Pd3 Sn4 Y2 Zn1 (P-4m2, no. 115); r²SCAN; optical reflectivity R at 450 nm: 48 %; optical reflectivity R at 550 nm: 51 %; optical reflectivity R at 633 nm: 52 %; optical reflectivity R at 650 nm: 52 %
C1 Pt1 V3 (Imma, no. 74); r²SCAN; optical reflectivity R at 450 nm: 55 %; optical reflectivity R at 550 nm: 52 %; optical reflectivity R at 633 nm: 54 %; optical reflectivity R at 650 nm: 55 %